First-principles data

Q: What does r2SCAN+rVV10 give for TiSiTe [P4/nmm, #129]?
A: The energy above hull (E_hull) is 7 meV atom⁻¹, the E_coh is 4.77 eV atom⁻¹, the density of states at the Fermi level is 0.32 per eV per atom, the band value of the electronic specific heat coefficient is 2.22 mJ/(mol K²), the theoretical density is 5.60 g/cm³ and the heat of formation with spin-orbit effects included is -0.693 eV atom⁻¹.

Q: What does PBEsol+DMFT give for the (001) facet of Ti6C2O [P4_2/mnm, #136] (t_film = 4.6 Å)?
A: The γ is 31.905 mJ/(mol K²).

Q: What does r2SCAN give for Ca28Al11 [Imm2, #44]?
A: The energy above hull (E_hull) is 9 meV atom⁻¹, the E_coh is 2.69 eV atom⁻¹, the density of states at the Fermi level is 0.20 per eV per atom, the band value of the electronic specific heat coefficient is 18.3 mJ/(mol K²) and the theoretical density is 1.86 g/cm³.

Task: estimate the r2SCAN result for CaCu2As2 [I4/mmm, #139].
Answer: energy above hull (E_hull) 28 meV atom⁻¹, E_coh 3.68 eV atom⁻¹, density of states at the Fermi level 0.34 per eV per atom, band value of the electronic specific heat coefficient 4.00 mJ/(mol K²) and theoretical density 5.91 g/cm³

Task: estimate the PBEsol result for InAlPAs [P3m1, #156].
Answer: S at 298.15 K 120.88 J/(mol K)

Q: What does r2SCAN, harmonic give for ScAu2Zn [Fm-3m, #225] (at: X)?
A: The ratio of upper to lower edge energy of the lowest-energy phonon gap with the r2SCAN meta-GGA (taken as 1 if gapless) is 1.23, the r2SCAN ZPE is 20.6 meV atom⁻¹, the vibrational entropy S_vib at 298 K (r2SCAN) is 185.6 J/(mol K) and the frequency of the softest phonon mode at X (r²SCAN meta-GGA, negative for an unstable mode) is 15 cm⁻¹.

Task: estimate the r2SCAN, harmonic result for Be3In2Te4 [I-4m2, #119].
Answer: r2SCAN upper-to-lower edge frequency ratio of the lowest phonon band gap (1 if no gap) 2.40, r2SCAN ZPE 38.6 meV atom⁻¹ and vibrational entropy S_vib at 298 K (r2SCAN) 312.3 J/(mol K)

Q: What does r2SCAN+rVV10 give for non-crystalline silicon calcium aluminum oxynitride (Si0.72Ca0.17Al0.11O0.562N0.809) (remark: a learned potential made the glass)?
A: The vibrational entropy at 300 K is 1.53 k_B per atom and the ZPE is 101 meV atom⁻¹.